First-principles data

GGA-PBEsol predicts that Zn2Pb3Te5 (I-4m2, tetragonal) (remark: doubtful) has a direction-averaged optical dielectric constant of 11.43 and a n_avg (long-wavelength limit, mean over directions) of 3.381.

GGA-PBEsol gives Ga3Al4As7 (I-4m2, tetragonal) (remark: doubtful) a direction-averaged optical dielectric constant of 11.11, a mean κ_lat (T = 300 K) of 29.45 W m-1 K-1, a basal-plane (⊥ c) lattice thermal conductivity at T = 300 K of 34.23 W m-1 K-1, an average κ_L at 300 K (isotopically pure) of 29.72 W m-1 K-1 and a n_avg (long-wavelength limit, mean over directions) of 3.333.

DFT-LDA gives Na2InPS4 (I-42m, tetragonal) a direction-averaged optical dielectric constant of 5.537, a n_avg (long-wavelength limit, mean over directions) of 2.353 and a Δn (n_e − n_o) of 0.185.

r²SCAN+D4 gives Zn2AlIn3O8 (R-3m, rhombohedral) a direction-averaged optical dielectric constant of 3.955, a n_avg (long-wavelength limit, mean over directions) of 1.989 and a Δn (n_e − n_o) of -0.016.

GGA-PBEsol gives Li2Ba2ZrS5 (C2/m, monoclinic) ((001) plane strained biaxially by +0.5%) (remark: doubtful) a direction-averaged optical dielectric constant of 6.234 and a n_avg (long-wavelength limit, mean over directions) of 2.497.

AK13 predicts that BePbZn2S4 (I-42m, tetragonal) has a direction-averaged optical dielectric constant of 5.481, a n_avg (long-wavelength limit, mean over directions) of 2.341 and a Δn (n_e − n_o) of -0.201.

GGA-PBEsol gives wurtz-stannite Ag2CdSiS4 ((010) plane strained biaxially by -1.2%) (remark: doubtful) a direction-averaged optical dielectric constant of 6.828 and a n_avg (long-wavelength limit, mean over directions) of 2.613.

GGA-PBEsol predicts that NaAuBaSe2 (P2/c, monoclinic) has a direction-averaged optical dielectric constant of 5.857 and a n_avg (long-wavelength limit, mean over directions) of 2.420.

AM05 predicts that Ca2Mg2AsS2Cl (Imm2, orthorhombic) has a direction-averaged optical dielectric constant of 6.058 and a n_avg (long-wavelength limit, mean over directions) of 2.461.

GGA-PBEsol gives KScTe2 (R-3m) (remark: doubtful) a direction-averaged optical dielectric constant of 8.549 and a n_avg (long-wavelength limit, mean over directions) of 2.924.

r²SCAN gives MgY4Se7 (Cm, monoclinic) (+3% axial strain in the [010] direction) (remark: doubtful: the cells may differ in a second way, such as a distortion that only some of them made, so their differences needn't come from the stated change) a direction-averaged optical dielectric constant of 7.159.

r²SCAN gives Lu2S2O6ClF (Pm, monoclinic) a direction-averaged optical dielectric constant of 2.727 and a n_avg (long-wavelength limit, mean over directions) of 1.651.

GGA-PBEsol gives MgZn4Se4Te (Imm2, orthorhombic) (remark: doubtful) a direction-averaged optical dielectric constant of 7.165, a mean κ_lat (T = 300 K) of 8.114 W m-1 K-1, an average κ_L at 300 K (isotopically pure) of 8.399 W m-1 K-1 and a n_avg (long-wavelength limit, mean over directions) of 2.677.

DFT-LDA predicts that Ba2CaCl6 (P-62m, hexagonal) has a direction-averaged optical dielectric constant of 3.481, a n_avg (long-wavelength limit, mean over directions) of 1.866 and a Δn (n_e − n_o) of -0.032.

r²SCAN predicts that Na2CdSnSe3S (P1, triclinic) has a direction-averaged optical dielectric constant of 4.656 and a n_avg (long-wavelength limit, mean over directions) of 2.158.

SOGGA predicts that SrMg2AsP (P3m1, trigonal) ((1,1) superlattice) has a direction-averaged optical dielectric constant of 8.672 and a n_avg (long-wavelength limit, mean over directions) of 2.945.

GGA-PBEsol gives RbK2Cu3P2 (R-3m, rhombohedral) (remark: doubtful) a direction-averaged optical dielectric constant of 7.649 and a n_avg (long-wavelength limit, mean over directions) of 2.766.

GGA-PBEsol predicts that Y3InCu4O8 (R-3m, rhombohedral) has a direction-averaged optical dielectric constant of 5.194, a mean κ_lat (T = 300 K) of 7.340 W m-1 K-1, a basal-plane (⊥ c) lattice thermal conductivity at T = 300 K of 6.789 W m-1 K-1, a lattice contribution to the c-axis thermal conductivity at 300 K of 8.442 W m-1 K-1, an average κ_L at 300 K (isotopically pure) of 7.404 W m-1 K-1 and a n_avg (long-wavelength limit, mean over directions) of 2.279.

GGA-PBEsol gives Ba2La2Ag2SeS5 (Cm, monoclinic) (remark: doubtful) a direction-averaged optical dielectric constant of 7.130 and a n_avg (long-wavelength limit, mean over directions) of 2.670.

GGA-PBEsol gives Cs2KCu3As2 (R-3m) a direction-averaged optical dielectric constant of 7.259 and a n_avg (long-wavelength limit, mean over directions) of 2.694.

DFT-LDA gives Sr3AsBr3 (Pm-3m, cubic) (remark: doubtful) a direction-averaged optical dielectric constant of 5.381 and a n_avg (long-wavelength limit, mean over directions) of 2.320.

GGA-PBEsol gives K2SCl4Br2 (I4/m, tetragonal) a direction-averaged optical dielectric constant of 4.226 and a n_avg (long-wavelength limit, mean over directions) of 2.056.

GGA-PBEsol gives BaCu2TiS3Se (P1) (remark: doubtful) a direction-averaged optical dielectric constant of 8.626 and a n_avg (long-wavelength limit, mean over directions) of 2.937.

GGA-PBEsol predicts that HfTiSn2C4 (P3m1, trigonal) (remark: doubtful) has a direction-averaged optical dielectric constant of 12.24 and a n_avg (long-wavelength limit, mean over directions) of 3.499.